Computed values

formula	space group	theory	remark	result
In1 S3 Sb1	Cmc21	HSE06+D3(BJ)	-	lowest Γ-point phonon frequency excluding acoustic modes (imaginary reported as negative) 34.84 1/cm
SiGe(110)/CuCl(110) interface	-	r2SCAN+rVV10 with HSE06 band edges	this method missed its lab check	barrier height for holes going from SiGe to CuCl 1.22 eV; barrier height for electrons going from CuCl to SiGe -0.14 eV